First-principles data

r2SCAN meta-GGA run on Pb2Ac2O7 [Fd-3m] finished: electron effective mass for density of states calculations = 0.28 m₀, effective density of states at the conduction band edge at room temperature = 3.7e+18 per cm³, energy of the next conduction band above the lowest one = 2.70 eV, hole effective mass = 2.1 m₀, m*_DOS,h = 4.8 m₀, valence band effective density of states N_v at room temperature = 2.6e+20 per cm³
HSE06 hybrid DFT run on tetragonal MoO₈SiY₂ [I-4] finished: ε_inf = 4.04, refr. index = 2.01, n_max − n_min = 0.076, reflectivity below the band gap = 0.113, high-frequency polarizability α_∞ = 16.7 Å³ per formula unit
r2SCAN meta-GGA run on tetragonal Al₄Ba₂Ga₃In(112) slab [P-4m2], terminated by GaAl over Ba₂InGaAl₂ finished: isotropic surface stress f (tensile positive) = 1.3 N/m
r2SCAN meta-GGA run on monoclinic Ag₆Au₅Mg [C2/m] finished: number of electrons in occupied 4d states per Ag atom = 9.9, normalized first moment of the occupied Ag 4d projected density of states about E_F = -4.81 eV, number of electrons in occupied 5d states per Au atom = 9.8, normalized first moment of the occupied Au 5d projected density of states about E_F = -4.46 eV
r²SCAN+rVV10 run on BaGdAuSe2S [Cmcm] finished: electron effective mass for density of states calculations = 0.92 m₀, effective density of states at the conduction band edge at room temperature = 2.2e+19 per cm³, CB1–CB2 separation within the CBM spin channel = 0.08 eV, hole effective mass = 0.58 m₀, m*_DOS,h = 0.66 m₀, valence band effective density of states N_v at room temperature = 1.3e+19 per cm³
r²SCAN+rVV10 run on KLaNb6Cl18 [R3] finished: mean energy of the filled niobium 4d states measured from the valence band edge = -3.20 eV, number of electrons in occupied 3p states per Cl atom = 5.3, mean energy of the filled chlorine 3p states measured from the valence band edge = -4.37 eV
HSE06 hybrid DFT run on monoclinic InMoO₄ [C2/c] finished: theoretical band gap E_g = 1.85 eV
r2SCAN meta-GGA run on Ti2PtAl [P4/mmm] finished: D(E_F) with spin-orbit interaction = 0.56 per eV per atom, atomization energy per atom with SOC = 5.30 eV per atom
r²SCAN with spin–orbit coupling run on SrTeSe2 [Pm] (remark: The undoped crystal's own electrons and holes change the coefficient by 10 μV/K or more up to 10¹⁸ per cm³ at 600 K and up to 10¹⁹ at 900 K, and the second set's often at heavier doping and lower temperature too. Those values, of which some even have their sign reversed, hang on the gap, and on giving electrons and holes the same relaxation time. r2SCAN usually makes a gap too narrow. HSE06 gives these bands a gap of 0.78 eV) finished: intrinsic conductivity normalised by the scattering time τ along the axis of highest σ at room temperature = 0.00015 ×10¹⁸ per Ω m s, intrinsic conductivity normalised by the scattering time τ along the axis of highest σ at 600 K = 0.052 ×10¹⁸ per Ω m s, intrinsic conductivity normalised by the scattering time τ along the axis of highest σ at 900 K = 0.51 ×10¹⁸ per Ω m s, undoped conductivity-to-relaxation-time ratio in the second most conductive principal direction at room temperature = 0.00013 ×10¹⁸ per Ω m s, undoped conductivity-to-relaxation-time ratio in the second most conductive principal direction at 600 K = 0.039 ×10¹⁸ per Ω m s, undoped conductivity-to-relaxation-time ratio in the second most conductive principal direction at 900 K = 0.36 ×10¹⁸ per Ω m s
DD-RSH-CAM run on perovskite calcium tin oxide, Snᵢ finished: transition level (2+/4+) above E_v = 3.28 eV, transition level (2+/4+) below E_c = 2.21 eV
r2SCAN meta-GGA run on monoclinic B₃Li₅Na₄O₉ [C2/c], for T = 300 K finished: κ_L,a = 1.7 W/mK, κ_lat (b axis) = 1.4 W/mK
HSE06 hybrid DFT run on monoclinic BiCaCuS₃ [P2₁/m] finished: ε_inf = 7.48, refr. index = 2.73, n_max − n_min = 0.373, reflectivity below the band gap = 0.216, high-frequency polarizability α_∞ = 21.8 Å³ per formula unit
r2SCAN meta-GGA run on YScRhZn [F-43m] finished: wavelength at the reflectance minimum = 540 nm, minimum reflectance of the dip = 34 %
r²SCAN+DMFT at 600 K with a fixed double counting, paramagnetic run on V6MnSn [Pm-3], double counting: fixed, bands: r2scan, kelvin: 600 finished: band gap of the paramagnetic state from DMFT = 0.0 eV, ratio of the DMFT effective mass to the band mass = 1.27, local magnetic moment at long times in dynamical mean-field theory = 0.27 μ_B, instantaneous local moment from dynamical mean-field theory = 2.08 μ_B
r2SCAN meta-GGA run on rhombohedral Sc₃Y₄ [R-3] finished: m(Sc) = 0.20 μ_B
r²SCAN with HSE06 band edges run on B1 potassium hydride, V_{H} finished: emission bandwidth at room temperature for hole capture by a center of charge 0 = 0.59 eV